Simulation summary

At the DFT-HSE06 level, Cs2K2ZnSb2 (cesium potassium zinc antimonide) (#166) shows a minimum optical phonon frequency ω_min at the Γ point (imaginary modes negative) of 24.83 cm^-1.
According to DFT-r2SCAN, α-CsHF2 (I4/mcm) has a Cs 5p orbital occupancy per atom of 6.0, a mean energy of the filled cesium 5p states measured from the valence band edge of -4.30 eV, a H 1s orbital occupancy per atom of 0.3, a mean energy of the filled hydrogen 1s states measured from the valence band edge of -4.61 eV, a F 2p orbital occupancy per atom of 5.7 and a mean energy of the filled fluorine 2p states measured from the valence band edge of -0.90 eV.
According to DFT-r2SCAN, a neutral Zr vacancy in Hf2ZrCu6 (P6/mmm) (Zr-rich) has an energy of formation of 2.8 eV.
At the DFT-HSE06 level, F on O's site in ZrSiO4 (I41/amd) shows a M_tot (q = +1) of 0 μB.
At the DFT-r2SCAN level, LiNi3Mo4O16 (lithium nickel molybdenum oxide) (#3) shows an enthalpy of formation of -1.9 eV per atom.
At the r2SCAN with HSE06 band edges level, Ho on Sr's site in Sr6TiO8 (Fm-3m) (in the growth that favours it most) (remark: further charges may be stable) shows a formation energy for EF in the middle of the band gap of -1.19 eV.
According to r2SCAN+rVV10, the Ni(111)–LaAlO3(11−20) interface has an interfacial separation of 1.56 Å.
According to DFT-HSE06, Hf2Te (C2/m) has a calculated Eg of 0.0 eV.